## GaTi<sub>32</sub>O<sub>16</sub> (space group R3m)
r2SCAN meta-GGA results
magnetic moment per formula unit: 0.57 μB

## BaCN2 (space group R-3c)
r2SCAN meta-GGA results
magnetic moment per formula unit: 0.00 μB

## Er<sub>2</sub>Hg<sub>3</sub>Ga (space group P3m1)
r2SCAN meta-GGA results
remark: 4f moments left out
magnetic moment per formula unit: 0.00 μB

## TlAgBi<sub>2</sub>SnSe<sub>2</sub>S<sub>3</sub> (space group R3m)
r2SCAN+rVV10 results
magnetic moment per formula unit: 0.00 μB

## Co6Al5Si (space group Cmmm)
HSEsol results
remark: other calculations of this phase find no net moment
magnetic moment per formula unit: 2.98 μB

## MnCoNi<sub>2</sub>B<sub>4</sub> (space group Pm)
DFT-LDA results
magnetic moment per formula unit: 0.00 μB

## FeGe(OH)<sub>6</sub> (space group P1)
rVV10 results
magnetic moment per formula unit: 2.00 μB

## Co<sub>8</sub>Ir (space group I4/mmm)
r2SCAN meta-GGA results
magnetic moment per formula unit: 16.03 μB

## Al(SCN)S (space group Pmn2<sub>1</sub>)
r2SCAN+rVV10 results
magnetic moment per formula unit: 0.00 μB

## spinel Y<sub>2</sub>CdS<sub>4</sub>
r2SCAN+rVV10 results
magnetic moment per formula unit: 0.00 μB

## B2 GdCu
DFT-LDA results
remark: other calculations of this phase find no net moment
magnetic moment per formula unit: 7.07 μB

## CuCrO4 (space group Cmcm)
optB88-vdW results
remark: other calculations of this phase find no net moment
magnetic moment per formula unit: 0.93 μB

## C10H12MnN2O8S2 (space group P21/c)
r2SCAN+rVV10 results
magnetic moment per formula unit: 5.00 μB

## Mn<sub>2</sub>Hf<sub>2</sub>Ti<sub>2</sub>Si<sub>5</sub> (space group Ibam)
GGA-PBE results
magnetic moment per formula unit: 0.00 μB

## alpha-CoI2 (space group P-3m1)
B3LYP results
remark: it relaxed far from the starting structure; in its own antiferromagnetic order
magnetic moment per formula unit: 0.00 μB

## SeOBr<sub>2</sub> (space group Cm)
r2SCAN+D4 results
magnetic moment per formula unit: 0.00 μB

## CsSbAsF7 (space group P1)
r2SCAN meta-GGA results
magnetic moment per formula unit: 0.00 μB

## CoMnN<sub>2</sub> (space group I-42d)
r2SCAN meta-GGA results
magnetic moment per formula unit: 0.00 μB

## LiPt2Ga4 (space group R-3m)
r2SCAN meta-GGA results
magnetic moment per formula unit: 0.00 μB

## K2Pb2O3 (space group I213)
r2SCAN+rVV10 results
magnetic moment per formula unit: 0.00 μB

## CoZnTe<sub>2</sub> (space group R3m)
GGA-PBE results
remark: another spin order may be lower
magnetic moment per formula unit: 1.92 μB

## NiScGa<sub>2</sub>S<sub>5</sub> (space group R3m)
r2SCAN+rVV10 results
magnetic moment per formula unit: 0.00 μB

## FePtPd<sub>3</sub>Ir<sub>3</sub> (space group Pmm2)
r2SCAN meta-GGA results
remark: another spin order may be lower
magnetic moment per formula unit: 4.07 μB

## Zr<sub>4</sub>Nb<sub>5</sub>Ga (space group P4mm)
GGA-PBE results
magnetic moment per formula unit: 0.00 μB

## Ta<sub>2</sub>Te<sub>3</sub> (space group C2/m)
optB86b-vdW results
magnetic moment per formula unit: 0.00 μB

## LaBiHI<sub>2</sub> (space group P-3m1)
r2SCAN meta-GGA results
magnetic moment per formula unit: 0.00 μB

## TiB<sub>2</sub> (space group P-3m1)
r2SCAN meta-GGA results
magnetic moment per formula unit: 0.00 μB

## MnFe2Al3 (space group P4/mmm)
PBEsol+SOC results
magnetic moment per formula unit: 3.17 μB

## Mn<sub>2</sub>SnTiO<sub>6</sub> (space group R3)
HSE06 hybrid DFT results
magnetic moment per formula unit: 0.00 μB

## Rb<sub>2</sub>MnP<sub>2</sub>S<sub>6</sub> (space group P2<sub>1</sub>/c)
r2SCAN+rVV10 results
magnetic moment per formula unit: 0.00 μB

## CuV(PO<sub>4</sub>)<sub>2</sub> (space group P-1)
r2SCAN+U+rVV10 results
magnetic moment per formula unit: 0.00 μB

## Co<sub>3</sub>NiCu<sub>2</sub> (space group Cm)
GGA-PBE results
remark: another spin order may be lower
magnetic moment per formula unit: 5.49 μB